Simulation summary

Q: What does PBEsol+DMFT give for a 2D slab of TaMoSe₄ (space group Pm, No. 6) (1-layer slab)?
A: The Sommerfeld parameter γ is 7.434 mJ/(mol K²).

Q: What does PBEsol+DMFT give for Co₂AuCu₂In (space group P3m1, No. 156)?
A: The Sommerfeld parameter γ is 49.848 mJ/(mol K²).

Task: estimate the PBEsol+DMFT result for the (10-10) surface of Sc6MnAs2 (space group P-62m) (12.5 Å film).
Answer: Sommerfeld parameter γ 18.018 mJ/(mol K²)

Q: What does PBEsol+DMFT give for ScNi₂Cd (space group Fm3̄m, No. 225)?
A: The Sommerfeld parameter γ is 8.048 mJ/(mol K²).